When tetragonal In3Pd4La2Si (space group No. 115) is calculated with HISS, the unit cell volume is 218.0 Å³ and the number of atoms in the cell is 10.